[DFT (r2SCAN)] Fe₂PtGa (P4/mmm, #123): Im ε_inter at ħω = 3 eV = 13, Im ε_inter at ħω = 5 eV = 11
[DFT (r2SCAN)] PdAuSn₆ (C2/m, #12): Pd-site Vzz = 1.83 ×10²¹ V/m², EFG asymmetry parameter η at the Pd site = 0.28, modulus of the palladium nuclear quadrupole coupling e²Qq/h = 29.3 MHz, highest zero-field quadrupole resonance frequency of the Pd nuclei = 8.66 MHz